Computed values

At the r2SCAN meta-GGA level, Zr4BN in #12 shows a conventional cell volume of 403.4 Å³ and a number of atoms in the cell of 24.
According to MACE-MPA-0 (machine-learned potential), Sc8Te3Se9 in #5 has a cell volume V (40 atoms) of 1039 Å³.
According to r²SCAN+D3(BJ), cubic CaSiO3 perovskite in #221 has a unit-cell volume (5 atoms) of 45.09 Å³.
At the r2SCAN meta-GGA level, Bi2AuTm6 in #189 shows a conventional cell volume of 244.9 Å³, a number of atoms in the cell of 9 and a volume per atom of 27.21 Å³.
At the PET-OMat-S (machine-learned potential) level, ZnMg2As2 in #72 shows a unit cell volume of 404.0 Å³ and a number of formula units Z of 4.
At the PBE+U level, Mn2YSbO6 in #146 shows a cell volume (hexagonal axes, Z = 3) of 384.6 Å³.
At the GGA-PBEsol level, PdCoGe2 in #4 shows a volume of the conventional unit cell of 110.5 Å³ and a number of formula units Z of 2.
At the GGA-PBEsol level, AlPdCoSc in #216 shows a cell volume of 229.3 Å³ and a number of atoms in the cell of 16.